Computed values

- VFe6Ge in P4/mmm: r²SCAN V 3d PDOS at E$_{F}$ (states/eV/V atom) 0.42, Fe 3d PDOS at E$_{F}$ (states/eV/Fe atom) 0.82, Ge 4s PDOS at E$_{F}$ (states/eV/Ge atom) 0.038, Ge 4p PDOS at E$_{F}$ (states/eV/Ge atom) 0.20
- LaCu2SnSb in P4/nmm: r²SCAN La 5d PDOS at E$_{F}$ (states/eV/La atom) 0.12, La 4f PDOS at E$_{F}$ (states/eV/La atom) 0.038, Cu 3d PDOS at E$_{F}$ (states/eV/Cu atom) 0.032, Sn 5s PDOS at E$_{F}$ (states/eV/Sn atom) 0.044, Sn 5p PDOS at E$_{F}$ (states/eV/Sn atom) 0.13, Sb 5s PDOS at E$_{F}$ (states/eV/Sb atom) 0.003
- orthorhombic Al$_{2}$Fe in Cmcm, #63: r²SCAN Fe 3d PDOS at E$_{F}$ (states/eV/Fe atom) 0.37, Al 3p PDOS at E$_{F}$ (states/eV/Al atom) 0.12
- orthorhombic Rh$_{4}$Sr$_{2}$Sb$_{3}$ in Cmce, #64: r²SCAN Sr 4d PDOS at E$_{F}$ (states/eV/Sr atom) 0.30, Rh 4d PDOS at E$_{F}$ (states/eV/Rh atom) 0.75, Sb 5s PDOS at E$_{F}$ (states/eV/Sb atom) 0.093, Sb 5p PDOS at E$_{F}$ (states/eV/Sb atom) 0.42
- orthorhombic GaZn$_{6}$Mn in Amm2, #38: r²SCAN Mn 3d PDOS at E$_{F}$ (states/eV/Mn atom) 0.56, Zn 3d PDOS at E$_{F}$ (states/eV/Zn atom) 0.010, Ga 4s PDOS at E$_{F}$ (states/eV/Ga atom) 0.060, Ga 4p PDOS at E$_{F}$ (states/eV/Ga atom) 0.33
- cubic PdNiSc$_{2}$ in Fm$\bar{3}$m, #225: r²SCAN Sc 3d PDOS at E$_{F}$ (states/eV/Sc atom) 0.58, Ni 3d PDOS at E$_{F}$ (states/eV/Ni atom) 0.47, Pd 4d PDOS at E$_{F}$ (states/eV/Pd atom) 0.18
- tetragonal Pt$_{12}$Mn$_{3}$Ta in P4/mmm, #123: r²SCAN Ta 5d PDOS at E$_{F}$ (states/eV/Ta atom) 0.34, Mn 3d PDOS at E$_{F}$ (states/eV/Mn atom) 0.19, Pt 5d PDOS at E$_{F}$ (states/eV/Pt atom) 0.68
- LaRuSn in Pnma: r²SCAN La 5d PDOS at E$_{F}$ (states/eV/La atom) 0.51, La 4f PDOS at E$_{F}$ (states/eV/La atom) 0.067, Ru 4d PDOS at E$_{F}$ (states/eV/Ru atom) 0.73, Sn 5s PDOS at E$_{F}$ (states/eV/Sn atom) 0.025, Sn 5p PDOS at E$_{F}$ (states/eV/Sn atom) 0.38
- orthorhombic Zn$_{5}$PdZr$_{6}$ in Immm, #71: r²SCAN Zr 4d PDOS at E$_{F}$ (states/eV/Zr atom) 0.88, Pd 4d PDOS at E$_{F}$ (states/eV/Pd atom) 0.65, Zn 3d PDOS at E$_{F}$ (states/eV/Zn atom) 0.009
- trigonal La$_{3}$P$_{2}$Se in P$\bar{3}$m1, #164: r2SCAN+rVV10 La 5d PDOS at E$_{F}$ (states/eV/La atom) 0.40, La 4f PDOS at E$_{F}$ (states/eV/La atom) 0.057, P 3p PDOS at E$_{F}$ (states/eV/P atom) 0.050, Se 4p PDOS at E$_{F}$ (states/eV/Se atom) 0.040
- tetragonal RhRuLa$_{2}$B$_{2}$N$_{2}$ in P$\bar{4}$m2, #115: r²SCAN La 5d PDOS at E$_{F}$ (states/eV/La atom) 0.24, La 4f PDOS at E$_{F}$ (states/eV/La atom) 0.031, Ru 4d PDOS at E$_{F}$ (states/eV/Ru atom) 0.67, Rh 4d PDOS at E$_{F}$ (states/eV/Rh atom) 0.50, B 2p PDOS at E$_{F}$ (states/eV/B atom) 0.17, N 2p PDOS at E$_{F}$ (states/eV/N atom) 0.050
- trigonal Zr$_{2}$O in P$\bar{3}$m1, #164: r²SCAN Zr 4d PDOS at E$_{F}$ (states/eV/Zr atom) 0.37, O 2p PDOS at E$_{F}$ (states/eV/O atom) 0.049